Computed values

With GGA-PBE, we obtain for Ir3ZrB2 (P6/mmm, No. 191) a conventional cell volume (6 atoms) of 78.54 Å³.
With r²SCAN+rVV10+SOC, we obtain for Sn4AsSbBr2 (P2/m, No. 10) a conventional cell volume of 237.7 Å³ and a number of formula units Z of 1.
Calculations on Ti4MoNi (P4/mmm) with r²SCAN+rVV10 yield a conventional cell volume of 91.10 Å³ and a number of formula units Z of 1.
Calculations on LiPt3 (P63/mmc) with r²SCAN yield a conventional cell volume (16 atoms) of 229.0 Å³.
With HSE06+D3, we obtain for gallium monoselenide (GaSe) (P-3m1, No. 164) a conventional cell volume (Z = 2) of 94.52 Å³.
With GGA-PBEsol, we obtain for ordered Hf0.5Ti0.5O2 (P21/c, No. 14) a conventional cell volume of 135.9 Å³ and a number of atoms in the cell of 12.
Calculations on Ga3Al2NP4 (Cm) with r²SCAN yield a conventional cell volume (20 atoms) of 363.9 Å³ and a volume per atom of 18.20 Å³.
With r²SCAN, we obtain for AuNiGe2 (P-3m1, No. 164) a conventional cell volume of 64.80 Å³, a number of formula units Z of 1 and a volume per atom of 16.20 Å³.
Calculations on Ta4Mg3O12F2 (P3, No. 143) with r²SCAN yield a conventional cell volume (21 atoms) of 241.5 Å³.
Calculations on Al4Ga3InSb8 (R3m, No. 160) with r²SCAN yield a conventional cell volume (hexagonal axes) of 1436 Å³ and a number of formula units Z of 3.
Calculations on InCuDy (F-43m, No. 216) with r²SCAN yield a conventional cell volume (Z = 4) of 272.5 Å³ and a volume per atom of 22.71 Å³.
Calculations on Zr3Se5 (Cmc21, No. 36) with r²SCAN+rVV10 yield a conventional cell volume of 1540 Å³ and a number of atoms in the cell of 64.